La-Rh-Bi compound LaRhBi (#62) / r²SCAN / average Bader volume per La atom: 22.6 Å³ / average Bader volume per Rh atom: 23.9 Å³ / average Bader volume per Bi atom: 27.6 Å³
Tl2SiS3 (#2) / r2SCAN+rVV10 / average Bader volume per Tl atom: 30.0 Å³ / average Bader volume per Si atom: 5.7 Å³ / average Bader volume per S atom: 29.7 Å³
Bi4Cu4S9 (bismuth copper sulfide) (#62) / r²SCAN / average Bader volume per Bi atom: 22.8 Å³ / average Bader volume per Cu atom: 13.3 Å³ / average Bader volume per S atom: 24.3 Å³
Ca-Au-Zn compound CaAu8Zn2 (#12) / r²SCAN / average Bader volume per Ca atom: 11.8 Å³ / average Bader volume per Au atom: 20.1 Å³ / average Bader volume per Zn atom: 11.2 Å³
(NH4)2V(NH3)Cl5 (Pnma) / r2SCAN+U+rVV10 / average Bader volume per V atom: 9.2 Å³ / average Bader volume per N atom: 15.0 Å³ / average Bader volume per H atom: 3.0 Å³ / average Bader volume per Cl atom: 30.1 Å³
C24H23NO5S (#1) / r2SCAN+rVV10 / average Bader volume per C atom: 9.7 Å³ / average Bader volume per H atom: 6.2 Å³ / average Bader volume per O atom: 17.2 Å³ / average Bader volume per N atom: 13.2 Å³ / average Bader volume per S atom: 27.8 Å³
Mn-Cu-Zn compound MnCu4Zn (#123) / r²SCAN / average Bader volume per Mn atom: 11.4 Å³ / average Bader volume per Cu atom: 12.7 Å³ / average Bader volume per Zn atom: 12.0 Å³
Pr5Si3 (praseodymium silicide) (#140) / r²SCAN / average Bader volume per Pr atom: 25.2 Å³ / average Bader volume per Si atom: 30.9 Å³
Rb2PuBr6 (P21/c) / r2SCAN+U / average Bader volume per Rb atom: 30.4 Å³ / average Bader volume per Pu atom: 19.0 Å³ / average Bader volume per Br atom: 42.6 Å³
C9H13N4NdO9 (P-1) / r2SCAN+rVV10 / average Bader volume per Nd atom: 16.1 Å³ / average Bader volume per C atom: 8.2 Å³ / average Bader volume per O atom: 16.0 Å³ / average Bader volume per N atom: 12.7 Å³ / average Bader volume per H atom: 2.7 Å³
KPuCl6 (C2/m) / r2SCAN+rVV10 / average Bader volume per K atom: 23.2 Å³ / average Bader volume per Pu atom: 16.6 Å³ / average Bader volume per Cl atom: 32.4 Å³
Sr(IO3)2 (P-1) / r²SCAN / average Bader volume per Sr atom: 16.7 Å³ / average Bader volume per I atom: 17.1 Å³ / average Bader volume per O atom: 15.7 Å³
RbGdTe4 (rubidium gadolinium telluride) (#125) / r2SCAN+rVV10 / average Bader volume per Rb atom: 29.8 Å³ / average Bader volume per Gd atom: 18.6 Å³ / average Bader volume per Te atom: 40.9 Å³
LiTb2FeO6 (R-3) / r2SCAN+U / average Bader volume per Li atom: 2.6 Å³ / average Bader volume per Tb atom: 13.4 Å³ / average Bader volume per Fe atom: 5.9 Å³ / average Bader volume per O atom: 11.4 Å³
Zr-Au-Bi compound Zr6AuBi (#200) / r²SCAN / average Bader volume per Zr atom: 19.0 Å³ / average Bader volume per Au atom: 30.4 Å³ / average Bader volume per Bi atom: 30.9 Å³
Au2GaBr6 (C2/c) / r2SCAN+rVV10 / average Bader volume per Au atom: 25.5 Å³ / average Bader volume per Ga atom: 13.2 Å³ / average Bader volume per Br atom: 35.4 Å³